Simulation summary

* SrCaFeNbO6 in F-43m: CHGNet 0.3.0 (machine-learned potential) (remark: not the ground state) conventional cell volume (40 atoms) 511.8 Å³
* Ce in P63/mmc: DFT-PBEsol (remark: doubtful) unit cell volume 46.82 Å³, number of atoms in the cell 2
* Ga$_2$AlB$_2$P$_5$ in Cm, No. 8: DFT-HSE06 volume of the conventional unit cell (Z = 2) 329.1 Å³
* olivine-type CaYGaO$_4$: DFT-HSE06 unit-cell volume 393.4 Å³, number of atoms in the cell 28
* InBNAs in P-6m2: DFT (LDA) unit cell volume (4 atoms) 71.15 Å³, volume per atom 17.79 Å³
* vanadium monoxide (VO) in Pmmn, No. 59: DFT-r2SCAN volume of the conventional unit cell (4 atoms) 38.88 Å³
* NaLuO2 in I41/amd: MACE-MPA-0 (machine-learned potential) conventional cell volume 208.1 Å³, number of atoms in the cell 16
* Y2CoAl in Pnma: DFT-r2SCAN conventional cell volume (16 atoms) 366.2 Å³, volume per atom 22.89 Å³
* SnSiO4 in F-43m: SevenNet-0 (machine-learned potential) cell volume 548.2 Å³, number of formula units Z 4, volume per atom 22.84 Å³
* Y$_2$Ir$_3$CuAl$_4$ in P-4m2, No. 115: DFT-r2SCAN unit cell volume (Z = 1) 176.4 Å³
* Ti$_3$Nb$_2$Mn in P2$_1$/m, No. 11: DFT-r2SCAN unit cell volume 202.2 Å³, number of formula units Z 2
* V$_2$Fe$_7$Pb$_4$O$_{17}$ in P1, No. 1: PBE+U unit-cell volume 401.1 Å³, number of atoms in the cell 30, volume per atom 13.37 Å³